Calculated properties

At the LDA level, NiGeO<sub>3</sub> [P2<sub>1</sub>/c, monoclinic] (compare: mixture) shows a V<sub>0</sub> (LDA) of 10.50 Å^3/atom, an E<sub>f</sub> (LDA) of -1.432 eV/atom and a maximum atomic moment m<sub>max</sub> within the LDA of 1.49 μB.

According to LDA, α-ThSi2-type LaSi2 [I41/amd] (compare: mixture) has a V<sub>0</sub> (LDA) of 20.58 Å^3/atom and an E<sub>f</sub> (LDA) of -0.717 eV/atom. Experiment gives it a formation enthalpy of -44.4 kcal/mol (298 K).